First-principles data

| Formula | Space group | Method | Unit cell volume (Z = 1) [Å³] | Volume per atom [Å³] |
|---|---|---|---|---|
| MgCd2Zn3Te6 | Pmm2 | PET-OMat-S (machine-learned potential) | 390.5 | 32.54 |